DFT results

crystal & symmetry & system & functional & polycrystalline shear wave velocity [km/s] & Debye temperature from elastic wave velocities [K] \\
\hline
Cu$_2$In$_2$S$_3$Se$_2$Zn & Cm & - & DFT-PBEsol & 2.242 & 268.5 \\
PbPd$_4$Sc$_4$Sn & P4/m & - & PET-OMat-S (machine-learned potential) & 2.183 & 269.7 \\
GeHfO$_8$Si$_2$ & Immm & - & DFT-r2SCAN & 4.806 & 755.4 \\
Ag$_4$Cd$_2$SSeSi$_2$Te$_6$ & P1 & - & PET-OMAD-S (machine-learned potential) & 1.578 & 172.9 \\
Ba2AlGa3Te8 & P-42m & - & PET-OMAD-S (machine-learned potential) & 1.592 & 163.2 \\
Ba4AgAu3As2P2 & Imm2 & - & PET-OMat-S (machine-learned potential) & 1.986 & 218.1 \\
Nb4ZrFe5 & P4/mmm & at 6 GPa & DFT-PBEsol & 2.562 & 359.1 \\
Hg$_3$MgS$_2$Se$_4$Zn$_2$ & P1 & - & PET-OMat-S+D3(BJ) (machine-learned potential) & 1.673 & 191.2 \\
CaMg$_2$Te$_3$ & Immm & - & DFT-PBEsol & 2.425 & 265.0 \\
NbPtAg3Pd & C2/m & - & SevenNet-0 (machine-learned potential) & 1.688 & 221.7 \\
Mg2AlGa3O8 & R-3m & - & MACE-MPA-0+D3(BJ) (machine-learned potential) & 4.046 & 619.2 \\
As$_3$Cd$_4$Na$_4$P & P$\bar{4}$3m & - & DFT-PBEsol & 2.328 & 272.9 \\